Simulation summary

crystal; space group; theory; hull distance [meV per atom]; E_coh [eV atom⁻¹]; density [g cm⁻³]; formation enthalpy with spin-orbit coupling [eV atom⁻¹]
orthorhombic Rb2PdI3F; Amm2; r2SCAN+rVV10; 50; 3.01; 4.66; -1.379